Calculated properties

Q: What does DFT (r2SCAN) give for O1 S1 Si1 (space group Cmc2_1, #36)?
A: The volume of the unit cell is 233.0 Å³ and the number of formula units Z is 4.

Q: What does DFT (r2SCAN) give for MnCmO3 (space group Pnma, #62)?
A: The cell volume V is 237.4 Å³ and the number of atoms in the cell is 20.

Task: estimate the DFT (PBEsol) result for In3 O6 Y1 (space group Pm, #6).
Answer: cell volume (20 atoms) 249.5 Å³

Task: estimate the SevenNet-l3i5 (machine-learned potential) result for Bi1 Hf1 Li1 O6 Ti1 (space group R3, #146).
Answer: unit-cell volume (hexagonal axes, Z = 3) 375.8 Å³

Q: What does r2SCAN+U give for Cu2 O6 Se1 (space group P-1, #2)?
A: The unit cell volume is 928.8 Å³ and the number of formula units Z is 8.

Q: What does PET-MAD-S 1.6 (machine-learned potential) give for Mo1 N3 Ta1 W1 (space group P3m1, #156)?
A: The volume of the unit cell (Z = 1) is 62.07 Å³.

Q: What does DFT (PBE) give for O8 Sn3 V1 (space group Immm, #71)?
A: The volume of the unit cell is 287.7 Å³ and the number of atoms in the cell is 24.

Task: estimate the DFT (r2SCAN) result for Fe1 Ir3 Rh12 (space group P4/mmm, #123).
Answer: cell volume (Z = 1) 219.8 Å³ and volume per atom 13.74 Å³

Q: What does DFT (PBE) give for Co3 S1 Se1 Sn2 (space group R3m, #160)?
A: The unit cell volume (hexagonal axes) is 341.2 Å³ and the number of formula units Z is 3.

Q: What does DFT (r2SCAN) give for Al4 C4 Ce1 Mg1 (space group P-3m1, #164)?
A: The volume of the conventional unit cell (20 atoms) is 246.0 Å³.

Q: What does hybrid DFT (HSE06) give for Ge4 Hf1 Ni2 Zr1 (space group P4mm, #99)?
A: The conventional cell volume is 127.5 Å³ and the number of atoms in the cell is 8.

Task: estimate the DFT (r2SCAN) result for N3 Zr4 (space group Cmmm, #65).
Answer: volume of the conventional unit cell 193.9 Å³, number of formula units Z 2 and volume per atom 13.85 Å³

Q: What does r2SCAN+rVV10 give for LaPtSi (space group I41md)?
A: The unit cell volume (12 atoms) is 264.0 Å³.

Q: What does r2SCAN+U give for Fe5(PO4)4 (space group P-1)?
A: The cell volume (25 atoms) is 287.2 Å³.

Task: estimate the AM05 result for La1 O3 Sc1 (space group P3m1, #156).
Answer: unit cell volume (Z = 1) 68.53 Å³

Q: What does DFT (r2SCAN) give for In4AlGa3N2As6 (space group Cm)?
A: The unit cell volume is 699.9 Å³ and the number of atoms in the cell is 32.

Task: estimate the r2SCANh result for RbScTe2 (space group R-3m).
Answer: unit cell volume (hexagonal axes, Z = 3) 410.3 Å³ and volume per atom 34.19 Å³

Task: estimate the Stillinger-Weber (force field) result for Cd2ZnS2Se (space group P3m1).
Answer: volume of the unit cell 144.9 Å³, number of atoms in the cell 6 and volume per atom 24.16 Å³

Q: What does DFT (r2SCAN) give for ZrRuSi (space group P-62m)?
A: The volume of the unit cell (9 atoms) is 142.8 Å³.

Task: estimate the PET-OMat-S (machine-learned potential) result for In3Ga2P3As2 (space group Imm2).
Answer: unit cell volume 506.1 Å³, number of formula units Z 2 and volume per atom 25.31 Å³

Task: estimate the TM result for wurtzite InSb (space group P6_3mc, #186).
Answer: unit cell volume 137.6 Å³ and number of formula units Z 2

Q: What does DFT (r2SCAN) give for Nb1 P3 Ta2 (space group P-3m1, #164)?
A: The cell volume is 96.79 Å³ and the number of formula units Z is 1.

Task: estimate the SevenNet-l3i5 (machine-learned potential) result for RuTiCN (space group P3m1).
Answer: cell volume V (8 atoms) 82.51 Å³

Task: estimate the PET-OMAD-S (machine-learned potential) result for Cd5 Hg1 Se6 (space group P-3m1, #164).
Answer: cell volume 268.9 Å³ and number of atoms in the cell 12

Q: What does hybrid DFT (HSE06) give for LiNbRhIn (space group F-43m)?
A: The volume of the conventional unit cell is 248.2 Å³ and the number of atoms in the cell is 16.

Q: What does DFT (PBEsol) give for Fe5 Ta4 Ti1 (space group P4/mmm, #123)?
A: The unit-cell volume (Z = 1) is 136.1 Å³.

Task: estimate the DFT (r2SCAN) result for Cd1 Pb1 S2 (space group R3m, #160).
Answer: volume of the unit cell (hexagonal axes, 24 atoms) 714.5 Å³ and volume per atom 29.77 Å³

Q: What does vdW-DF3-opt1 give for Cl1 Se2 (space group C2/m, #12)?
A: The unit cell volume (12 atoms) is 297.9 Å³.

Q: What does DFT (r2SCAN) give for As5 Fe1 Ti10 (space group I422, #97)?
A: The unit cell volume (Z = 2) is 493.4 Å³.

Task: estimate the DFT (r2SCAN) result for Rh6 Sb4 Tl1 (space group P-6m2, #187).
Answer: unit cell volume 200.9 Å³, number of formula units Z 1 and volume per atom 18.26 Å³

Task: estimate the rVV10 result for I2 Mn1 (space group C2/m, #12).
Answer: unit cell volume 201.2 Å³ and number of atoms in the cell 6

Task: estimate the PET-OMat-S (machine-learned potential) result for C1 Hf4 N3 (space group Pmmm, #47).
Answer: conventional cell volume (8 atoms) 95.15 Å³